First-principles data

Formula & Space group & Method & Result \\
\hline
BaEuMgTe₃ & No. 63 & r²SCAN+rVV10 & barium 5p occupation number per atom 6.0; barium 5p band centre (filled states only, Fermi level at zero) -14.72 eV; europium 5d occupation number per atom 1.5; europium 4f occupation number per atom 7.0; europium 4f band centre (filled states only, Fermi level at zero) -0.15 eV; tellurium 5s occupation number per atom 1.8 \\
Al₂Si₂O₅(OH)₄ & No. 9 & r²SCAN+rVV10 & aluminum 3p occupation number per atom 0.7; aluminum 3p band centre (filled states only, valence band top at zero) -3.75 eV; hydrogen 1s occupation number per atom 0.3; hydrogen 1s band centre (filled states only, valence band top at zero) -5.50 eV; silicon 3p occupation number per atom 0.9; silicon 3p band centre (filled states only, valence band top at zero) -5.03 eV \\
Ni₂Ru₃Rh₆ & No. 2 & r²SCAN & nickel 3d occupation number per atom 8.7; nickel 3d band centre (filled states only, Fermi level at zero) -1.96 eV; ruthenium 4d occupation number per atom 7.1; ruthenium 4d band centre (filled states only, Fermi level at zero) -3.23 eV; rhodium 4d occupation number per atom 8.2; rhodium 4d band centre (filled states only, Fermi level at zero) -3.21 eV \\
CsHgAsO₄ & No. 2 & r²SCAN & arsenic 4p occupation number per atom 1.2; arsenic 4p band centre (filled states only, valence band top at zero) -4.40 eV; oxygen 2p occupation number per atom 5.0; oxygen 2p band centre (filled states only, valence band top at zero) -2.31 eV \\
HfZrBi & No. 62 & r²SCAN & bismuth 6p occupation number per atom 3.6; bismuth 6p band centre (filled states only, Fermi level at zero) -3.57 eV \\
NaUI₄ & No. 12 & r²SCAN+rVV10 & uranium 6d occupation number per atom 1.9; uranium 5f occupation number per atom 3.3; uranium 5f band centre (filled states only, valence band top at zero) -0.20 eV; iodine 5p occupation number per atom 5.3; iodine 5p band centre (filled states only, valence band top at zero) -3.12 eV \\
ScMn₆As₄ & No. 187 & r²SCAN & arsenic 4p occupation number per atom 4.2; arsenic 4p band centre (filled states only, Fermi level at zero) -4.23 eV \\
C₄H₁₄Cl₄HgN₂ & No. 14 & r²SCAN+rVV10 & nitrogen 2p occupation number per atom 3.9; nitrogen 2p band centre (filled states only, valence band top at zero) -7.85 eV; hydrogen 1s occupation number per atom 0.6; hydrogen 1s band centre (filled states only, valence band top at zero) -5.92 eV; mercury 5d occupation number per atom 10; mercury 5d band centre (filled states only, valence band top at zero) -5.41 eV \\
C₁₂H₁₇ClN₃O₆ & No. 43 & r²SCAN+rVV10 & carbon 2p occupation number per atom 2.7; carbon 2p band centre (filled states only, valence band top at zero) -5.85 eV; hydrogen 1s occupation number per atom 0.6; hydrogen 1s band centre (filled states only, valence band top at zero) -5.93 eV; oxygen 2p occupation number per atom 4.6; oxygen 2p band centre (filled states only, valence band top at zero) -4.41 eV \\
Rh₃PtGe₂ & No. 26 & r²SCAN & rhodium 4d occupation number per atom 8.4; rhodium 4d band centre (filled states only, Fermi level at zero) -2.66 eV; platinum 5d occupation number per atom 9.0; platinum 5d band centre (filled states only, Fermi level at zero) -3.67 eV; germanium 4s occupation number per atom 1.3; germanium 4s band centre (filled states only, Fermi level at zero) -9.87 eV \\
CuPS₄ & No. 15 & r²SCAN+rVV10 & copper 3d occupation number per atom 9.4; copper 3d band centre (filled states only, valence band top at zero) -3.06 eV; phosphorus 3p occupation number per atom 2.8; sulfur 3p occupation number per atom 4.5; sulfur 3p band centre (filled states only, valence band top at zero) -2.56 eV \\
GeOF₂ & No. 4 & r²SCAN+rVV10 & fluorine 2p occupation number per atom 5.5; fluorine 2p band centre (filled states only, valence band top at zero) -2.26 eV \\
Gd2CoSiI2 & P3m1 & r²SCAN+rVV10 & gadolinium 5d occupation number per atom 2.1; gadolinium 4f occupation number per atom 7.1; gadolinium 4f band centre (filled states only, Fermi level at zero) -5.24 eV; cobalt 3d occupation number per atom 7.9; cobalt 3d band centre (filled states only, Fermi level at zero) -1.53 eV; silicon 3p occupation number per atom 3.1 \\
KRhP₄O₁₂ & No. 12 & r²SCAN & oxygen 2p occupation number per atom 4.8; oxygen 2p band centre (filled states only, valence band top at zero) -4.36 eV \\
NaLaP₂O₇ & No. 62 & r²SCAN & lanthanum 5d occupation number per atom 1.0; lanthanum 5d band centre (filled states only, valence band top at zero) -3.35 eV; lanthanum 4f occupation number per atom 0.2; lanthanum 4f band centre (filled states only, valence band top at zero) -2.14 eV; phosphorus 3p occupation number per atom 1.1; phosphorus 3p band centre (filled states only, valence band top at zero) -5.03 eV \\
LaScSe₂ & No. 166 & r²SCAN & lanthanum 5d occupation number per atom 2.2; lanthanum 4f occupation number per atom 0.2; lanthanum 4f band centre (filled states only, Fermi level at zero) -2.26 eV; scandium 3d occupation number per atom 1.9; scandium 3d band centre (filled states only, Fermi level at zero) -3.23 eV; selenium 4p occupation number per atom 4.6 \\